First-principles data

C2Cl4S2 (space group #14) by HSE06+D3(BJ) → unit cell volume (16 atoms) 353.5 Å³